- SrZrAs$_2$O$_8$ [C2/m]: hybrid DFT (HSE06) calculated largest eigenvalue gap in the neighborhood of the Fermi level 5.468 eV, calculated energy gap between occupied and unoccupied states 5.468 eV